First-principles data

Q: What does PBE give for HfTiC2 (P4/mmm, tetragonal)?
A: The volume of the conventional unit cell is 45.98 Å³ and the number of atoms in the cell is 4.

Q: What does PET-OMAD-S (machine-learned potential) give for PdSnSe2 (R-3m, rhombohedral)?
A: The volume of the conventional unit cell (hexagonal axes) is 249.3 Å³ and the number of atoms in the cell is 12.